Simulation summary

At the r²SCAN+rVV10 level, Ba8IrF2 (space group C2/m, monoclinic) shows a plasma energy ħω_p of 1.59 eV, a root mean square (RMS) electron velocity on the Fermi surface of 2.49 ×10⁵ m/s, a product of resistivity and mean free path of 52.6 ×10⁻¹⁶ Ω m², a smallest intraband plasma frequency of 1.21 eV, a maximum plasma frequency of 2.09 eV and a resistivity × MFP along the best axis of 32.8 ×10⁻¹⁶ Ω m².
At the r²SCAN level, Pt2PdIn (space group P21/m, monoclinic) shows a plasma energy ħω_p of 5.06 eV, a root mean square (RMS) electron velocity on the Fermi surface of 6.51 ×10⁵ m/s, a product of resistivity and mean free path of 13.0 ×10⁻¹⁶ Ω m², a smallest intraband plasma frequency of 4.59 eV, a maximum plasma frequency of 5.47 eV and a resistivity × MFP along the best axis of 10.9 ×10⁻¹⁶ Ω m².
At the r²SCAN level, BaTl2 (space group P63/mmc, hexagonal) shows a plasma energy ħω_p of 1.71 eV, a root mean square (RMS) electron velocity on the Fermi surface of 5.93 ×10⁵ m/s, a product of resistivity and mean free path of 110 ×10⁻¹⁶ Ω m², a smallest intraband plasma frequency of 1.31 eV, a maximum plasma frequency of 1.88 eV and a resistivity × MFP along the best axis of 95.1 ×10⁻¹⁶ Ω m².
According to r²SCAN, Sr2Zn4Sn3Ge (space group P-4m2) has a plasma energy ħω_p of 4.84 eV, a root mean square (RMS) electron velocity on the Fermi surface of 9.98 ×10⁵ m/s, a product of resistivity and mean free path of 22.7 ×10⁻¹⁶ Ω m², a smallest intraband plasma frequency of 1.81 eV, a maximum plasma frequency of 5.78 eV and a resistivity × MFP along the best axis of 16.3 ×10⁻¹⁶ Ω m².